Zn2Sn2As3P [C2] | GGA-PBEsol | formation enthalpy: -0.16 eV per atom
Ga2PSb [I-42d, #122] | BEEF-vdW | formation enthalpy: -0.26 eV per atom
B20 MnSi [P213] | PBE0 | formation enthalpy: -0.01 eV per atom [measured: formation enthalpy -14.48 kcal/mol (298 K)]
SnTiHfBa3O9 [P3m1, #156] | MACE-MPA-0+D3(BJ) (machine-learned potential) | formation enthalpy: -3.14 eV per atom
ZnGa2GeN4 [I-42m] | HSE06+D3 | formation enthalpy: -0.49 eV per atom
PbRhNb [F-43m, #216] | RPA@r2SCAN | formation enthalpy: -0.23 eV per atom
La3Pd13B2 [P6/mmm] | r²SCAN | formation enthalpy: -0.66 eV per atom
SnS2 [Fd-3m, #227] | HSE | formation enthalpy: -0.42 eV per atom [measured: SnS2 (P-3m1): formation enthalpy -154 kJ/mol (298 K)]
PdSO3 [P2_1/m, #11] | r2SCAN+rVV10 | formation enthalpy: -0.98 eV per atom
MnBa2As2 [Ibam, #72] | r2SCAN+rVV10 | formation enthalpy: -1.19 eV per atom
Zn3CaO4 [P-4m2, #115] | GGA-PBEsol | formation enthalpy: -1.78 eV per atom
SnGa12Y4 [Im-3m, #229] | r²SCAN | formation enthalpy: -0.48 eV per atom